Formula  Symmetry  Case  Method  Remark  Result  observed
Pd₄SrSb₂  P4₂/mnm, tetragonal  -  r²SCAN  -  net magnetic moment μ 0.00 Bohr magnetons per atom  -
Co8RhS8  Fm-3m  -  r²SCAN  -  net magnetic moment μ 0.00 Bohr magnetons per atom  -
Sc3PtSi3  Pnma  -  r²SCAN  -  shear modulus of elasticity 82.0 GPa; Young's modulus 203 GPa; Poisson ratio 0.24; ρ 5.71 g/cm3; bulk modulus −V(∂P/∂V) 128 GPa  -
Ti₂Se₃  P3̄1c, trigonal  -  HSE06  -  calculated electronic band gap 0.89 eV  -
TiCoNiGe  F-43m  -  r²SCAN  -  reflectance at 450 nm 48 %; reflectance at 550 nm 46 %; reflectance at 633 nm 40 %; reflectance at 650 nm 41 %  -
UHg₃Ag₂S₆  C2/m, monoclinic  -  r²SCAN  -  bandgap (r2SCAN, SOC not included) 0.43 eV  -
CaPdBN  P4/nmm  -  r2SCAN + spin-orbit coupling  The undoped crystal's own electrons and holes change the coefficient by 10 μV/K or more up to 10²⁰ per cm³ at 300 K, up to 10²¹ at 600 K and up to 10²¹ at 900 K, and the second set's often at heavier doping and lower temperature too. Those values, of which some even have their sign reversed, hang on the overlap, and on giving electrons and holes the same relaxation time. r2SCAN can close a real gap. HSE06 gives these bands no gap  undoped electrical conductivity over relaxation time at 300 K 60 ×10¹⁸ per Ω m s; undoped electrical conductivity over relaxation time at 600 K 74 ×10¹⁸ per Ω m s; undoped electrical conductivity over relaxation time at 900 K 92 ×10¹⁸ per Ω m s  -
AgW₃  Immm, orthorhombic  -  r2SCAN+rVV10  -  calculated electronic band gap 0.00 eV  -
InPd₈Sr₃  R3m, rhombohedral  -  r²SCAN  -  shear modulus of elasticity 28.0 GPa; Young's modulus 76.5 GPa; Poisson ratio 0.37; ρ 8.71 g/cm3; bulk modulus −V(∂P/∂V) 96.0 GPa; universal anisotropic index 0.12  -
NdTeCl  P4/nmm, tetragonal  electrons  r2SCAN + spin-orbit coupling  The undoped crystal's own electrons and holes change the coefficient by 10 μV/K or more up to 10¹⁸ per cm³ at 600 K and up to 10¹⁹ at 900 K, and the second set's often at heavier doping and lower temperature too. Those values hang on the gap, and on giving electrons and holes the same relaxation time. r2SCAN usually makes a gap too narrow. In the DFT code and without spin-orbit coupling, HSE06 gives these bands a gap of 1.00 eV  Seebeck coefficient S at T = 300 K and doping concentration 1e+18 cm⁻³ -382 μV K⁻¹; Seebeck coefficient S at T = 300 K and doping concentration 1e+19 cm⁻³ -193 μV K⁻¹; Seebeck coefficient S at T = 300 K and doping concentration 1e+20 cm⁻³ -58 μV K⁻¹  -
NaLi₂C₂O₆  P1̄, triclinic  -  r²SCAN  -  magnetisation μ0M 0.096 T; DOS spin polarization at EF -100 %  -
Zn2In2O5  R3m  -  HSE06  -  electronic dielectric constant 3.96; optical index n 1.99; n_max − n_min 0.037; optical reflectivity at photon energies below Eg 0.110; electronic polarizability 13.8 Å³ per formula unit  Zn2In2O5 (phase not stated): refractive index 2.4 (film, approximate value)